Computed values

In(101) (I4/mmm) on a La2O3(0001) (P-3m1) substrate was studied in r2SCAN+rVV10, where its closest atomic contact across the interface equals 2.36 angstrom and its interface dipole barrier equals 0.78 eV. NbP(001) (I4_1md) on a SrTiO3(110) (Pm-3m) substrate was studied in r2SCAN+rVV10, where its closest atomic contact across the interface equals 1.94 angstrom. TaN(11-20) (P-6m2) on a SrCaSn(001) (Pnma) substrate was studied in r2SCAN+rVV10, where its closest atomic contact across the interface equals 2.51 angstrom and its interface dipole barrier equals 2.18 eV. PtSi(101) (Pnma) on a Ba2ZrS4(110) (I4/mmm) substrate was studied in r2SCAN+rVV10, where its closest atomic contact across the interface equals 2.26 angstrom and its interface dipole barrier equals 0.578 eV. W5Si3(101) (I4/mcm) on an AlPO4(10-10) (P3_121) substrate was studied in r2SCAN+rVV10, where its closest atomic contact across the interface equals 1.88 angstrom. R-3m PdCoO2(0001) on Cm B4C(010) was studied in r2SCAN+rVV10, where its closest atomic contact across the interface equals 1.40 angstrom and its interface dipole barrier equals 3.23 eV. TaN(100) (Fm-3m) on a CaO(100) (Fm-3m) substrate was studied in r2SCAN+rVV10, where its closest atomic contact across the interface equals 2.10 angstrom and its interface dipole barrier equals 1.76 eV. Pm-3m NdCd(100) on Ia-3d Y3Al5O12(100) was studied in r2SCAN+rVV10, where its closest atomic contact across the interface equals 2.30 angstrom and its interface dipole barrier equals 0.42 eV. Cu3TaSe4(100) (P-43m) on a Si(110) (Fd-3m) substrate, lattice match 4 was studied in r2SCAN+rVV10, where its closest atomic contact across the interface equals 2.35 angstrom. Within r2SCAN+rVV10, P4/mmm FePd(101) on P63mc BeO(0001)A is found to have a closest atomic contact across the interface of 1.91 angstrom and an interface dipole barrier of -0.18 eV. Within r2SCAN+rVV10, Pm-3n V3Sn(110) on P-3m1 Ba3MgNb2O9(11-20) is found to have a closest atomic contact across the interface of 1.96 angstrom and an interface dipole barrier of 0.76 eV. MoO2(010) (P2_1/c) on a SiC2N4(111) (Pn-3m) substrate was studied in r2SCAN+rVV10, where its closest atomic contact across the interface equals 1.66 angstrom and its interface dipole barrier equals 0.828 eV. TiSe2(0001) (P-3m1) on a HfPdSn(110) (F-43m) substrate was studied in r2SCAN+rVV10, where its closest atomic contact across the interface equals 2.49 angstrom and its interface dipole barrier equals 1.38 eV. Within r2SCAN+rVV10, ThN(100) (Fm-3m) on a CaSe(100) (Fm-3m) substrate is found to have a closest atomic contact across the interface of 2.53 angstrom and an interface dipole barrier of -0.0120 eV. Sb2Te(0001) (P-3m1) on a GeS(100) (Pnma) substrate was studied in r2SCAN+rVV10, where its closest atomic contact across the interface equals 3.32 angstrom and its interface dipole barrier equals -0.08 eV. Within r2SCAN+rVV10, WB2(0001) (P6_3/mmc) on a 4H SiC(10-10) substrate, lattice match 3 is found to have a closest atomic contact across the interface of 2.09 angstrom and an interface dipole barrier of -0.0273 eV. Im-3m W(100) on Pnma GeS(100) was studied in r2SCAN+rVV10, where its closest atomic contact across the interface equals 2.42 angstrom and its interface dipole barrier equals 0.562 eV. LiPd(10-10) (P-6m2) on a K2UO4(001) (I4/mmm) substrate was studied in r2SCAN+rVV10, where its closest atomic contact across the interface equals 1.91 angstrom. Within r2SCAN+rVV10, Au(111) (Fm-3m) on a BeS(100) (F-43m) substrate, lattice match 2 is found to have a closest atomic contact across the interface of 2.38 angstrom and an interface dipole barrier of 0.120 eV. Im-3m Na(110) on R3m InGaZnO4(11-20) was studied in r2SCAN+rVV10, where its closest atomic contact across the interface equals 2.20 angstrom and its interface dipole barrier equals -0.96 eV. Within r2SCAN+rVV10, Pm-3m VRh3(111) on P-31m SrSb2O6(11-20) is found to have a closest atomic contact across the interface of 1.80 angstrom and an interface dipole barrier of 0.116 eV. Pd(111) (Fm-3m) on a Rb2TeCl6(111) (Fm-3m) substrate was studied in r2SCAN+rVV10, where its closest atomic contact across the interface equals 2.52 angstrom and its interface dipole barrier equals 1.04 eV. Cu(100) (Fm-3m) on a TiO2(112) (I4_1/amd) substrate was studied in r2SCAN+rVV10, where its closest atomic contact across the interface equals 1.94 angstrom and its interface dipole barrier equals -0.84 eV. Within r2SCAN+rVV10, Pm-3m PrMg(110) on Pbam Bi2Al4O9(010) is found to have a closest atomic contact across the interface of 1.87 angstrom and an interface dipole barrier of 1.06 eV.